1. PtNiMgBaO<sub>6</sub> (P-31m), temperature: 300: Boltzmann equation in PET-MAD, on a structure that the potential relaxed and DFT didn't mean lattice thermal conductivity κ<sub>L</sub> at 300 K (BTE, machine learning potential) 10.53 W/(m K), lattice thermal conductivity along the most conductive direction at 300 K from the Boltzmann transport equation with a machine-learned potential 14.13 W/(m K), smallest principal value of the MLIP-based BTE lattice thermal conductivity tensor at 300 K 3.34 W/(m K), κ<sub>L</sub> anisotropy (max/min) at 300 K from the phonon BTE with an ML potential 4.23, mean lattice contribution to the thermal conductivity at 300 K with all elements monoisotopic (Boltzmann equation, machine-learnt potential) 11.20 W/(m K), MLIP-BTE average phonon linewidth normalized by frequency at 300 K 0.85 %
2. SnBeP<sub>2</sub> (P-4m2), temperature: 300: Boltzmann equation in PET-MAD, on a structure that the potential relaxed and DFT didn't mean lattice thermal conductivity κ<sub>L</sub> at 300 K (BTE, machine learning potential) 44.04 W/(m K), lattice thermal conductivity along the most conductive direction at 300 K from the Boltzmann transport equation with a machine-learned potential 51.08 W/(m K), smallest principal value of the MLIP-based BTE lattice thermal conductivity tensor at 300 K 29.96 W/(m K), κ<sub>L</sub> anisotropy (max/min) at 300 K from the phonon BTE with an ML potential 1.71, mean lattice contribution to the thermal conductivity at 300 K with all elements monoisotopic (Boltzmann equation, machine-learnt potential) 51.34 W/(m K), MLIP-BTE average phonon linewidth normalized by frequency at 300 K 0.43 %